DFT results

Crystal & Space group & System & Functional & Remark & Result \\
\hline
Na2MgPb & P63/mmc & holes & HSE06 with spin–orbit coupling & - & thermoelectric power (TEP) at 300 K with doping of 1e+19 per cubic centimetre 4 uV/K; thermoelectric power (TEP) at 300 K with doping of 1e+20 per cubic centimetre 11 uV/K \\
Pt$_5$Pd$_3$ & R$\bar{3}$m & Ni$_{Pd}$, 1 out of 12 & r²SCAN & doubtful & energy of substitution -0.38 eV \\
CuBS$_2$ & P2$_1$ & - & r²SCAN & - & bulk modulus 61.7 GPa \\
Cu3Au-type NbIr$_3$ & - & - & RPA@r²SCAN & - & formation energy -0.67 eV per atom \\
MgNiSi2O6 & C2/c & - & r²SCAN+U shifted to the HSE06 gap & - & long-wavelength refractive index 1.70; ion-clamped dielectric constant 2.91; refractive index at 589 nm 1.72; long-wavelength birefringence 0.018; refractive-index anisotropy at 589 nm 0.020; Abbe no. 68 \\
Sr2ZrIrO6 & I4/m & - & r²SCAN & - & Sr 4d partial density of states at the Fermi level per eV per Sr atom 0.041; Zr 4d partial density of states at the Fermi level per eV per Zr atom 0.038; Ir 5d partial density of states at the Fermi level per eV per Ir atom 1.93; O 2p partial density of states at the Fermi level per eV per O atom 0.20 \\
Zr5C3As2 & R-3m & - & r²SCAN & - & formation energy -1.12 eV per atom \\
C$_4$H$_3$KO$_4$ & Pbcm & - & r²SCAN+rVV10 & has imaginary modes & maximum imaginary frequency in the phonon spectrum (given as negative) -342 cm-1; frequency of the highest phonon mode 3180 cm-1 \\